Computed values

| compound | space group | theory | result |
|---|---|---|---|
| Al3Ti2 | C2/m | MS-PBEl | cell volume V (Z = 2) 163.9 Å³ |
| rock-salt yttrium nitride | - | PBEsol | cell volume V 114.5 Å³; number of atoms in the cell 8 |